[r²SCAN] PdAu2O4 (P4/ncc): bulk modulus = 159 GPa
[r²SCAN] Pt₆TiSi₄ (P6̄m2): volume = 15.0 Å³/atom
[r2SCAN+U] Sr5Fe3F19 (Cc): net magnetic moment = 0.00 μB/atom
[r²SCAN] Mg14TiCu (Amm2): mean Bader basin volume (Mg) = 15.7 Å³, mean Bader basin volume (Ti) = 57.0 Å³, mean Bader basin volume (Cu) = 49.1 Å³